Simulation summary

Compound  Space group  System  Functional  Result
LaScZn2In2  P3m1  -  r²SCAN  electrons per atom (filled shells, La 5d) 2.5; band centre from the Fermi level (filled shells, La 5d) -1.86 eV; electrons per atom (filled shells, La 4f) 0.1; band centre from the Fermi level (filled shells, La 4f) -1.39 eV; electrons per atom (filled shells, Sc 3d) 1.8; band centre from the Fermi level (filled shells, Sc 3d) -1.69 eV
ErMnAl  Imma  -  r²SCAN  bulk modulus 73 GPa
monoclinic SnBaSiS₄  P2₁/m  -  r2SCAN+rVV10  mean Bader basin volume (Ba) 26.9 Å³; mean Bader basin volume (Sn) 23.6 Å³; mean Bader basin volume (Si) 5.3 Å³; mean Bader basin volume (S) 29.8 Å³
Ca2LaNbO6  P21/c  -  r2SCAN shifted to the HSE06 gap  onset of direct absorption at 1 per μm 5.16 eV; computed onset above band gap 0.32 eV; onset of direct absorption at 10 per μm 5.41 eV; direct absorption at 589 nm 0.00 per μm; efficiency of an ideal solar cell 0.5 μm thick by direct absorption 0.0 %
tetragonal NiCu₂O₄  I4₁/a  -  r2SCAN+U  highest mode slope 4.5 cm-1/GPa; highest mode Gruneisen parameter 0.98; least Gruneisen parameter of modes from 50 cm-1 0.12; bulk modulus 148 GPa
monoclinic SnPtLaSi  P2₁/m  -  r²SCAN  unscreened plasma energy of free electrons 4.20 eV; least unscreened plasma energy over polarisations 3.15 eV; lowest plasmon 14.96 eV; sunlight absorbed by an opaque piece 48 %; daylight through a 10 nm film 25 %; width of hyperbolic range 0.00 eV
tetragonal AlGa₄Au₃Y₂  P4̄m2  -  r²SCAN  nearest neighbours (Au–Ga) 2.47 Å; nearest neighbours (Ga–Al) 2.61 Å; nearest neighbours (Y–Ga) 3.13 Å
Pt7Al  Fm-3m  -  r²SCAN  volume 15.1 Å³/atom
tetragonal MgAu₂SiTe₄  I4̄  -  TPSSh  computed band gap 0.79 eV
IrCo5Ag2  Amm2  +1% uniaxial strain along [001]  PBEsol+DMFT  largest lasting moment of a d shell in the paramagnet 1.582 μB; largest instantaneous moment of a d shell 1.850 μB
orthorhombic Sc₄BCl₆  Pbam  for T = 300 K  r²SCAN  median speed (heat carriers along the best direction) 2.3 km/s; median lifetime (heat carriers along the best direction) 8.0 ps
CaAg2Ge2  Fmmm  -  LAK  computed band gap 0.00 eV
trigonal AlCuRh  P3̄m1  -  GGA-PBEsol  lowest optical phonon at the zone centre (negative if imaginary) 128.0 cm⁻¹
orthorhombic Sn₃KAs₃  Pnma  -  r2SCAN+rVV10  elastic constant (C44) 15.2 GPa; elastic constant (C55) 13.0 GPa; elastic constant (C66) 30.4 GPa
tetragonal AuCu₃La₂As₄  P4̄m2  -  r²SCAN  electrons per atom (filled shells, La 5d) 2.1; electrons per atom (filled shells, La 4f) 0.2; band centre from the Fermi level (filled shells, La 4f) -2.00 eV; electrons per atom (filled shells, Cu 3d) 9.7; band centre from the Fermi level (filled shells, Cu 3d) -3.67 eV; electrons per atom (filled shells, Au 5d) 9.5
Zr6PtZn5  Immm  -  r²SCAN  site moments (Pt) 0.12 μB